Simulation summary

Ca2GeO4 (calcium orthogermanate) [Pnma]; r2SCAN (on a learned potential's structures, which DFT didn't relax again where its forces were small, with any size correction from that potential's own relaxations); migration barrier for interstitial Cu along the easiest path 0.409 eV
CeO4Th [R-3m]; r2SCAN (on a learned potential's structures, which DFT didn't relax again where its forces were small, with any size correction from that potential's own relaxations); migration barrier for interstitial Cu along the easiest path 1.84 eV
La2Sn2O7 (lanthanum stannate) [Fd-3m], ion: Cu, by: interstitial, directions: 1; r2SCAN (on a learned potential's structures, which DFT didn't relax again where its forces were small, with any size correction from that potential's own relaxations); migration barrier for interstitial Cu along the easiest path 1.627 eV